DFT results

Y₆ZnSe₂S₃ (C2/m) | DFT (r2SCAN) | unscreened free-electron (Drude) plasma energy 3.26 eV | lowest bare plasma energy over all polarisations 3.18 eV | lowest plasmon excitation energy 16.93 eV | plasmonic figure of merit −ε′/ε″ at 633 nm 0.20 | solar energy absorption of an opaque layer 51 % | luminous transmittance of a 10 nm thick film 47 %
Y₂SnS₄ (C2/m) | r²SCAN and r²SCAN+rVV10 | maximum polar LO phonon wavenumber 341 cm^-1
Ta₃Nb₄V (P4/mmm) | DFT (r2SCAN) | Ta 5d partial density of states at the Fermi level per eV per Ta atom 1.04 | Nb 4d partial density of states at the Fermi level per eV per Nb atom 1.11 | V 3d partial density of states at the Fermi level per eV per V atom 1.20
CuAl₂AsSe₂ (I4̄m2), at 300 K | DFT (r2SCAN) | median heat-carrier MFP 91 nm | κ-weighted median phonon speed 2.5 km/s | median lifetime of heat-carrying phonons 33 ps
Be₂CdHgSe₄ (I4̄) | DFT (r2SCAN) | average electron effective mass 0.17 m_0
Ge₂₀Sb₃₈Te₂₃Se₁₉ glass | r²SCAN+rVV10 (remark: a learned potential made the glass) | harmonic heat capacity at 100 K 0.186 J/(g K) | harmonic heat capacity at 150 K 0.211 J/(g K) | harmonic heat capacity at 200 K 0.221 J/(g K) | harmonic heat capacity at 250 K 0.227 J/(g K) | harmonic heat capacity at room temperature 0.230 J/(g K) | harmonic heat capacity at 400 K 0.233 J/(g K)
SrAg₂Al₂ (I4/mmm) | DFT (r2SCAN) | volume-specific absorption cross-section σ_abs/V of a small sphere in H₂O (400–700 nm) 26 μm²/μm³ | volume-specific absorption cross-section σ_abs/V of a small sphere in H₂O (700–1350 nm) 4.4 μm²/μm³
RbTmO₂ (R3̄m), Tm_Rb | r²SCAN with HSE06 band edges (remark: further charges may be stable) | FWHM at room temperature of the luminescence from hole capture by a centre of charge +1 0.66 eV